Computed values

Calculations on GeO (P212121) with py-sc-fermi, on r2SCAN's energies with HSE06's band edges yield a base-10 logarithm of the conduction-band electron concentration (cm⁻³) at T = 300 K of 11.0, a distance of the Fermi level below the conduction band edge (E_c − E_F) at 300 K of 0.48 eV and a log10 of the dissolved donor concentration in cm⁻³ of 19.1. With PET-MAD-S 1.6 (machine-learned potential), we obtain for Te substituting for P in Zn2Si2PAs3 (C2) (1 in 4) a substitution energy E_sub of 0.95 eV. With r2SCAN with HSE06 band edges, we obtain for oxygen-site chlorine in BiInO3 (Pna21) (site 4a: 0.17 0.16 0.23) a full width at half maximum of the emission band at 300 K for hole capture at charge 0 of 0.66 eV. Calculations on Ta2WCN2 (Pm) with PBEsol yield an electronic DOS in a window of about ±0.2 eV centered on the Fermi energy of 0.146 states/eV per atom, a G_VRH of 184.3 GPa, a Young's modulus (Voigt–Reuss–Hill average) of 466.4 GPa, a direction-averaged Drude plasma frequency of 3.308 eV, a mean ρ_0 × λ over crystal directions of 29.34 10⁻¹⁶ Ω m² and a Poisson's ratio from the Hill-averaged bulk and shear moduli of 0.265. Calculations on CuTiS2 (Fdd2) with r2SCAN+rVV10 yield a calculated bandgap energy of 0.00 eV. With r2SCAN, we obtain for Ti4SiB (P4/mcc) a Fermi-level density of states of 0.83 per eV per atom. With r2SCAN+rVV10, we obtain for Ca6RhTe2 (P-62m) (remark: metallic, and in good metals electrons carry most of the heat) a B/G of 1.62, a speed of sound (longitudinal) of 4.23 km s⁻¹, a sound velocity v_T (shear mode) of 2.47 km s⁻¹, an average sound speed v_avg of 2.74 km s⁻¹, a θ_Debye of 263 K and a κ_min of 0.53 W/mK. With r2SCAN, we obtain for Co2Ta11Se8 (Pnnm) a volume of 19.3 Å³/atom. With HSE06 + spin-orbit coupling, we obtain for electrons in the conduction band of Cu2HgSiTe2Se2 (C2) a (S²σ/τ)_max at T = 300 K subject to abs(S) ≥ 100 μV/K of 2.0 ×10¹⁰ W/(m K² s) and a (S²σ/τ)_max at T = 600 K subject to abs(S) ≥ 100 μV/K of 14 ×10¹⁰ W/(m K² s). Calculations on Sr3Te2S (I4/mmm) (absolute temperature 300 K) with r2SCAN+rVV10 yield a single-grain lattice thermal conductivity κ_l (a axis, 100 nm grain) of 2.8 W/mK, a κ_L along b in a single 100 nm grain of 2.8 W/mK and a κ_L ∥ c (within one 100 nm grain) of 1.5 W/mK. With phonons at Γ and the response to a field (r2SCAN), we obtain for Ag2HgP8 (P21/c) (temperature: 300, bands: hse06, carriers: holes, doping: 19) an ε_static as supplied to AMSET of 18.9 and an effective polar phonon frequency in energy units of 6 meV. With r2SCAN, we obtain for Ag2Cu2O3 (I41/amd) a pressure derivative of the band gap of 5.7 meV/GPa, a calculated bandgap volume deformation potential α_V of -0.67 eV, a calculated a_V (lowest direct gap) of -0.62 eV, a normalized volume derivative of the magnetic moment, (V/M)(dM/dV) of 0.13 and a modulus of hydrostatic compression of 119 GPa. Calculations on holes in Cu2ZnGeSe4 (I-4) with r2SCAN + spin-orbit coupling (remark: The undoped crystal's own electrons and holes change the coefficient by 10 μV/K or more up to 10¹⁹ per cm³ at 600 K and up to 10²⁰ at 900 K, and the second set's often at heavier doping and lower temperature too. Those values, of which some even have their sign reversed, hang on the gap, and on giving electrons and holes the same relaxation time. r2SCAN usually makes a gap too narrow. HSE06 gives these bands a gap of 0.99 eV) yield a maximum power factor divided by relaxation time at 300 K of 13 ×10¹⁰ W/(m K² s), a maximum power factor divided by relaxation time at 600 K of 41 ×10¹⁰ W/(m K² s) and a maximum power factor divided by relaxation time at 900 K of 67 ×10¹⁰ W/(m K² s). Calculations on Y5As2O10Br (C2/m) with HSE06 yield a calculated direct gap E_g^dir of 4.26 eV and a calculated E_g (with SOC) of 4.12 eV. Calculations on AgScSe2 (P-421m) with r2SCAN yield a r2SCAN band gap without spin-orbit coupling of 0.80 eV. With r2SCAN, we obtain for TaRuBe (P-62m) a V_zz(Ta) of 13.3 ×10²¹ V/m², a quadrupole asymmetry parameter for tantalum of 0.03, a modulus of the tantalum nuclear quadrupole coupling e²Qq/h of 1022 MHz, a position of the highest-frequency peak in the tantalum NQR spectrum of 219 MHz, a V_zz(Ru) of 8.16 ×10²¹ V/m² and a quadrupole asymmetry parameter for ruthenium of 0.67. With HSE06, we obtain for the neutral zinc vacancy in CdZnSeTe (I212121) (periodic cell with 32 atoms) a calculated widest DOS gap near the Fermi level E_F of 1.492 eV and a calculated HOMO-LUMO gap of 0.000 eV. With vdW-DF3-opt1, we obtain for Pd8Li (I4/mmm) an electronic DOS in a window of about ±0.2 eV centered on the Fermi energy of 1.301 states/eV per atom. With r2SCAN, we obtain for Ba2CaZn3 (Cmmm) an Im ε_inter at ħω = 3 eV of 4.8 and an Im ε_inter at ħω = 5 eV of 2.9. With r2SCAN+rVV10, we obtain for the (10-17) surface plane of SrCaTe2 (R-3m) (terminated by a half layer of Sr, with Te beneath) a shift of the outer Sr atoms toward the vacuum, relative to the slab midplane of -0.19 angstrom. With r2SCAN+rVV10 shifted to the HSE06 gap, we obtain for NaAgPuCl6 (P-31c) a calculated onset–gap separation (E_onset − E_gap) of 0.03 eV, a direct absorption onset at α = 10 μm⁻¹ of 2.45 eV, a direct absorption coefficient at 589 nm of 7.7 per μm and a η_max of an ideal 0.5 μm thick solar cell (direct transitions only) of 21.3 %. With HSE06, we obtain for PuBr2 (P63mc) a calculated band gap in one spin channel of 5.05 eV. With HSE06, we obtain for SrAg2SnS3Se (P1) a median optical transition energy of 6.002 eV. With HSE06, we obtain for the oxygen-chlorine pair (O_i–Cl_O) in corundum (Al2O3) (remark: Cl_O–O_i(+5) can rearrange into a lower defect; Cl_O–O_i(+5) has rearranged away from the named sites; Cl_O–O_i(+5) may not be converged) a metastable (5+/4+) level relative to the valence band maximum of 0.34 eV and a metastable (5+/4+) level's depth below the conduction band minimum of 7.77 eV. With HSE06, we obtain for the hydrogen-vacancy pair (H_i–V_O) in monoclinic ZrO2 (remark: the atom fills the vacancy) a (3+/+) level relative to the valence band maximum of 2.42 eV, a (3+/+) level's depth below the conduction band minimum of 2.79 eV, a (+/0) level relative to the valence band maximum of 4.87 eV, a (+/0) level's depth below the conduction band minimum of 0.34 eV, a (0/-) level relative to the valence band maximum of 5.03 eV and a (0/-) level's depth below the conduction band minimum of 0.18 eV. Calculations on the (10-14) surface plane of SrHf(BO3)2 (R-3) (O-terminated, with O and SrHfB2O2 beneath) with r2SCAN yield an energy of filled surface states above the top of the valence band of 0.82 eV, an empty surface state depth below E_C of 0.26 eV and a directionally averaged tensile surface stress of 1.4 N/m. With r2SCAN+rVV10 with HSE06 band edges, we obtain for tin-site antimony in 2H-SnS2 (P-3m1) (under the most favorable growth conditions for the defect) a formation energy in the +1 charge state with the Fermi level at the valence band maximum of -1.05 eV, a formation energy in the 0 charge state with the Fermi level at the valence band maximum of 0.48 eV and a formation energy in the -1 charge state with the Fermi level at the valence band maximum of 2.22 eV. With HSE06, we obtain for electrons in the conduction band of hexagonal Ho(OH)3 a Seebeck coefficient at 600 K and a carrier concentration of 1e+18 cm⁻³ of -509 uV/K, a Seebeck coefficient at 600 K and a carrier concentration of 1e+19 cm⁻³ of -313 uV/K and a Seebeck coefficient at 600 K and a carrier concentration of 1e+20 cm⁻³ of -136 uV/K. With HSE06, we obtain for a film with its surfaces parallel to the (100) planes of Hf2Si (approx. thickness 10 Å, Nb instead of the outermost Hf) (remark: doubtful: this k-mesh is coarse for a metal) a work function φ of 3.68 eV. Calculations on SrCaFeNbO6 (F-43m) with r2SCAN+U yield a position of the highest-frequency peak in the niobium NQR spectrum of 0.147 MHz, a V_zz(O) of 1.20 ×10²¹ V/m², a quadrupole asymmetry parameter for oxygen of 0.98, a modulus of the oxygen nuclear quadrupole coupling e²Qq/h of 0.743 MHz and a position of the highest-frequency peak in the oxygen NQR spectrum of 0.197 MHz. Calculations on the (0001) surface plane of Ba3MnN3 (P63/m) (d_slab = 13.6 Å) with r2SCAN+rVV10 yield a total magnetic moment per atom of 0.17 μ_B/atom. Calculations on HfMoGe (Pnma) ((010) plane strained biaxially by +1%) with HSE06 yield a calculated bandgap energy of 0.00 eV.